Computed values

Task: estimate the r²SCAN result for Sr2RuIO6 [P-1, No. 2].
Answer: volume of the unit cell 1070 Å³ and number of atoms in the cell 70

Q: What does PBE give for NbVP2 [Imm2, No. 44]?
A: The volume of the unit cell (Z = 2) is 117.9 Å³ and the volume per atom is 14.74 Å³.

Task: estimate the PET-MAD-S 1.6 (machine-learned potential) result for SrMg2Au2In2 [R-3m].
Answer: volume of the unit cell (hexagonal axes, 21 atoms) 504.1 Å³ and volume per atom 24.01 Å³

Q: What does PBEsol give for GeBi2Te4 [I-4m2]?
A: The volume of the unit cell is 454.1 Å³ and the number of atoms in the cell is 14.

Task: estimate the PBEsol result for NaW2O6 [Fm-3m, No. 225].
Answer: volume of the unit cell (Z = 4) 453.9 Å³

Task: estimate the r²SCAN result for low quartz (silica).
Answer: volume of the unit cell 113.6 Å³ and number of atoms in the cell 9

Task: estimate the r²SCAN result for chalcopyrite BeGeN2.
Answer: volume of the unit cell 147.0 Å³, number of atoms in the cell 16 and volume per atom 9.190 Å³

Q: What does PET-OMat-S (machine-learned potential) give for InGa3Sb4 [R3m, No. 160]?
A: The volume of the unit cell (hexagonal axes, 24 atoms) is 759.9 Å³ and the volume per atom is 31.66 Å³.